At the r²SCAN level, Ti2SrCaO6 (P4/mmm) shows a cell volume V of 117.3 Å³, a number of formula units Z of 1 and a volume per atom of 11.73 Å³.

At the r²SCAN level, Be2Ni4NbSi2 (I4/mmm) shows a unit cell volume (Z = 2) of 197.1 Å³.

According to r2SCAN+U, Fe2Tl4Cs3F11 (I4/mmm) has a volume of the unit cell (40 atoms) of 804.8 Å³.

According to GGA-PBE, In2Ni4MnLu (R-3m) has a conventional cell volume (hexagonal axes, 24 atoms) of 366.6 Å³ and a volume per atom of 15.28 Å³.

At the PET-MAD-S 1.6 (machine-learned potential) level, InAl2N3 (P3m1) shows a unit cell volume of 72.45 Å³, a number of formula units Z of 1 and a volume per atom of 12.07 Å³.

According to r2SCAN+D3(BJ), V3S2 (I4/mmm) has a volume of the unit cell of 142.7 Å³ and a number of formula units Z of 2.

According to B1WC, InCsBr2 (R-3m) has a unit cell volume (hexagonal axes) of 484.6 Å³ and a number of atoms in the cell of 12.

According to r²SCAN, Sn2LiAs2 (R-3m) has a unit cell volume (hexagonal axes) of 356.6 Å³ and a number of formula units Z of 3.

At the r2SCAN+rVV10 level, zinc silicon diarsenide (ZnSiAs2) (P-4m2) shows a cell volume of 84.84 Å³ and a number of atoms in the cell of 4.

According to MACE-MPA-0 (machine-learned potential), SnNiCuAu (Pmn2_1) has a conventional cell volume (Z = 2) of 123.7 Å³ and a volume per atom of 15.46 Å³.

According to GGA-PBE, palladium(II) metaarsenate (PdAs2O6) (P-31m) has a unit-cell volume of 98.85 Å³, a number of atoms in the cell of 9 and a volume per atom of 10.98 Å³.

According to GGA-PBE, gallium sesquioxide (Ga2O3) (R-3) has a cell volume V (hexagonal axes) of 320.5 Å³ and a number of atoms in the cell of 30.